crystal & space group & functional & strongest infrared line [cm-1] & strongest infrared line's intensity [km/mol] & total infrared intensity [km/mol] & highest polar longitudinal frequency [cm-1] \\
\hline
MgHgS2 & Pna21 & r²SCAN & 317 & 226 & 1454 & 391 \\
MgZr$_{2}$O$_{5}$ (magnesium zirconium oxide) & Cmcm & r²SCAN & 535 & 1579 & 8363 & 807 \\
BaBi2F8 & C2/m & r²SCAN & 92 & 780 & 4137 & 431 \\
Ba$_{2}$ZnHfS$_{5}$ (barium zinc hafnium sulfide) & Cmc2$_{1}$ & r2SCAN+rVV10 and r2SCAN & 150 & 1054 & 3869 & 352 \\
BaAlSi$_{5}$O$_{2}$N$_{7}$ & P1 & r²SCAN & 876 & 1985 & 17828 & 1186 \\
BaAgSF & P4/nmm & r²SCAN & 127 & 473 & 1155 & 353 \\
CuIn3P2Te2 & P-4m2 & r2SCAN+rVV10 and r2SCAN & 296 & 1236 & 2156 & 320 \\
HP2-SiS2 & P21/c & r²SCAN & 462 & 338 & 1219 & 626 \\
TaON (tantalum oxynitride) & C2/m & r²SCAN & 500 & 1981 & 8220 & 1038 \\
Sc$_{2}$O$_{2}$Se & P6$_{3}$/mmc & r²SCAN & 391 & 2832 & 5119 & 626 \\
C$_{12}$H$_{10}$MnN$_{2}$O$_{6}$ & C2/c & r2SCAN+rVV10 and HSE06 & 3453 & 2877 & 13866 & 3479 \\
MnInGaF6 & P312 & r2SCAN+U and HSE06 & 352 & 726 & 2260 & 514 \\